Computed values

SrCsF3 (space group R-3c, rhombohedral) | LAK | conventional cell volume (hexagonal axes) 645.0 Å³ | number of formula units Z 6
TiSe (space group P63/mmc, hexagonal) | HISS | conventional cell volume (4 atoms) 65.95 Å³
Mo2SeTe3 (space group P3m1, trigonal) | rev-vdW-DF2 | conventional cell volume (6 atoms) 144.3 Å³ | volume per atom 24.05 Å³
In4Na4As3P (space group P1, triclinic) | DFT (r2SCAN) | conventional cell volume (12 atoms) 318.0 Å³
Ca6La3SrK2 (space group I4mm, tetragonal) | HISS | conventional cell volume (Z = 2) 1182 Å³
pyr-FeF3 | r2SCAN+U | conventional cell volume 1113 Å³ | number of atoms in the cell 64
Ti9C2N4 (space group P-3c1) | DFT (r2SCAN) | conventional cell volume 341.7 Å³ | number of formula units Z 2 | volume per atom 11.39 Å³
Zr3Se5 (space group Fddd) | r2SCAN+rVV10 | conventional cell volume 3053 Å³ | number of formula units Z 16
Cr3TaSi4 (space group R3, rhombohedral) | PET-OMat-S (machine-learned potential) | conventional cell volume (hexagonal axes, Z = 3) 317.0 Å³ | volume per atom 13.21 Å³
ZnTl2I4 (space group P21, monoclinic) | DFT-PBE | conventional cell volume (14 atoms) 606.8 Å³ | volume per atom 43.34 Å³
Sc2SnTe4 (space group R-3m, rhombohedral) | rev-vdW-DF2 | conventional cell volume (hexagonal axes, 21 atoms) 642.1 Å³
AlGaS2 (space group R3m, rhombohedral) | r2SCAN+rVV10 | conventional cell volume (hexagonal axes) 259.2 Å³ | number of atoms in the cell 12